Calculations on RbK2NaI4 [P2/m, no. 10] with HSE06 yield a shear sound speed (polycrystalline) of 1.361 km s⁻¹ and an elastic-constant Debye temperature TD of 127.5 K.

With r²SCAN, we obtain for Y2NiGe6 [Amm2, no. 38] a bare conduction-electron plasma energy Ep of 4.09 eV, a smallest principal Drude plasma energy ħω_p of 2.31 eV, a lowest plasmon energy of 16.06 eV, a localized surface plasmon resonance quality factor −ε1/ε2 at 633 nm of 0.03, a solar-weighted absorptance of an optically thick sample of 40 % and a daylight transmittance of a 10 nm film of 22 %.